At the DFT-r2SCAN level, tetragonal EuGe₂Ni₂ in I4/mmm (remark: metallic, and in good metals electrons carry most of the heat) shows a B/G ratio of 2.16, a longitudinal acoustic velocity of 4.34 km s⁻¹, a speed of sound (transverse waves) of 2.32 km s⁻¹, a vm of 2.59 km s⁻¹, a Debye temperature (ΘD) of 301 K and a minimum lattice contribution to the thermal conductivity of 0.76 W/(m K).
According to r2SCAN+U, C-type chromium metaphosphate has a B/G ratio of 1.15, a longitudinal acoustic velocity of 6.64 km s⁻¹, a speed of sound (transverse waves) of 4.21 km s⁻¹, a vm of 4.63 km s⁻¹, a Debye temperature (ΘD) of 604 K and a minimum lattice contribution to the thermal conductivity of 1.6 W/(m K).
According to r2SCAN+U, monoclinic F₈Mn₂Si in C2/m has a B/G ratio of 3.18, a longitudinal acoustic velocity of 5.76 km s⁻¹, a speed of sound (transverse waves) of 2.71 km s⁻¹, a vm of 3.05 km s⁻¹, a Debye temperature (ΘD) of 408 K and a minimum lattice contribution to the thermal conductivity of 1.3 W/(m K).
According to r2SCAN+U, Cs2CoF6 in Fm-3m has a B/G ratio of 2.67, a longitudinal acoustic velocity of 2.65 km s⁻¹, a speed of sound (transverse waves) of 1.32 km s⁻¹, a vm of 1.49 km s⁻¹, a Debye temperature (ΘD) of 164 K and a minimum lattice contribution to the thermal conductivity of 0.41 W/(m K).